| formula | symmetry | case | theory | off-diagonal share of the phonon thermal conductivity at 300 K from r2SCAN Boltzmann transport with one atomic species assigned a different mass [%] | four-phonon scattering fraction for heat-carrying modes at 300 K from the Boltzmann transport equation with r2SCAN and an altered atomic mass for one element [%] | mean free path above which phonons carry half of the heat at 300 K (Boltzmann transport equation, r²SCAN, altered mass for one element) [nm] | κph,a (300 K, r2SCAN BTE, modified mass for one atomic species) [W/mK] | κL along b at 300 K (r2SCAN, phonon BTE, modified mass for one element) [W/mK] | κL along c at 300 K (r2SCAN BTE, mass of one atomic species changed) [W/mK] |
|---|---|---|---|---|---|---|---|---|---|
| BiSrCs | P4/nmm | temperature: 300, mass of: Cs, mass: 39.1 | Boltzmann equation in r²SCAN, with Cs's mass set to 39.1 | 5.40 | 14.0 | 20.7 | 1.13 | 1.13 | 0.56 |